Hf2ZrPd (P4/mmm) | r2SCAN meta-GGA | width of the energy range where the principal components of Re ε differ in sign: 0.00 eV | average interband ε₂ between 800 and 2500 nm: 47
La3Ni7Ag2 (R-3m) | r2SCAN meta-GGA | width of the energy range where the principal components of Re ε differ in sign: 0.00 eV | average interband ε₂ between 800 and 2500 nm: 46
Au2BiSb2 (R-3m) | r2SCAN+rVV10 | width of the energy range where the principal components of Re ε differ in sign: 0.00 eV | average interband ε₂ between 800 and 2500 nm: 38
La4CoRu (P21/c) | r2SCAN meta-GGA | width of the energy range where the principal components of Re ε differ in sign: 0.00 eV | average interband ε₂ between 800 and 2500 nm: 35
Ba3PdIn3Sn2 (P-62m) | r2SCAN meta-GGA | width of the energy range where the principal components of Re ε differ in sign: 0.00 eV | average interband ε₂ between 800 and 2500 nm: 30
BaMg2Ag2 (I4/mmm) | r2SCAN meta-GGA | width of the energy range where the principal components of Re ε differ in sign: 0.00 eV | average interband ε₂ between 800 and 2500 nm: 37
PdCuSn (I4mm) | r2SCAN meta-GGA | width of the energy range where the principal components of Re ε differ in sign: 0.00 eV | average interband ε₂ between 800 and 2500 nm: 31
Pt5GaBi (P4/mmm) | r2SCAN meta-GGA | width of the energy range where the principal components of Re ε differ in sign: 0.00 eV | average interband ε₂ between 800 and 2500 nm: 61
Pt3Cu3Al2 (Pmmm) | r2SCAN meta-GGA | width of the energy range where the principal components of Re ε differ in sign: 0.00 eV | average interband ε₂ between 800 and 2500 nm: 47
MgAg6Al2 (P42/mnm) | r2SCAN meta-GGA | width of the energy range where the principal components of Re ε differ in sign: 0.00 eV | average interband ε₂ between 800 and 2500 nm: 30
PdPt3Te8 (C2/m) | r2SCAN+rVV10 | width of the energy range where the principal components of Re ε differ in sign: 0.00 eV | average interband ε₂ between 800 and 2500 nm: 42
Ni4GaSi (Pmc21) | r2SCAN meta-GGA | width of the energy range where the principal components of Re ε differ in sign: 0.00 eV | average interband ε₂ between 800 and 2500 nm: 52